crystal, symmetry, system, functional, result
Ta2BiInO8, "P-1, #2", "(001) biaxial strain, ε = -1.6%", r2SCAN, minimum optical phonon frequency ω_min at the Γ point (imaginary modes negative) 55.76 cm^-1
WAs2, C2/m, +1.2% biaxial strain in the (010) plane, PBEsol, minimum optical phonon frequency ω_min at the Γ point (imaginary modes negative) 113.8 cm^-1
Ta3HfO6, "R-3, #148", -, PET-OMat-S (machine-learned potential), minimum optical phonon frequency ω_min at the Γ point (imaginary modes negative) 92.05 cm^-1
Zn2Ru4NbGe, "P4/mmm, #123", -, PBEsol, minimum optical phonon frequency ω_min at the Γ point (imaginary modes negative) 103.2 cm^-1; e-ph resistivity at room temperature (I ∥ ab) 18.27 μΩ cm; phonon-limited electrical resistivity ρc at room temperature 20.13 μΩ cm; electron-phonon coupling parameter 0.349; electron mean free path at room temperature 5.446 nm
GaCuKBO4, "I-4, #82", -, PBEsol, minimum optical phonon frequency ω_min at the Γ point (imaginary modes negative) 55.91 cm^-1
Ga2CaO4, "Fd-3m, #227", -, r2SCAN, "minimum optical phonon frequency ω_min at the Γ point (imaginary modes negative) 144.4 cm^-1; lattice thermal conductivity at room temperature, averaged over x, y and z 6.658 W/(m K); average lattice thermal conductivity of the isotopically pure crystal at room temperature 6.677 W/(m K)"
TaNb2Ru8Co, Cm, -, MACE-MPA-0 (machine-learned potential), minimum optical phonon frequency ω_min at the Γ point (imaginary modes negative) 58.76 cm^-1
SnGeSi6, "Cm, #8", -, GFN1-xTB (tight binding), minimum optical phonon frequency ω_min at the Γ point (imaginary modes negative) 51.95 cm^-1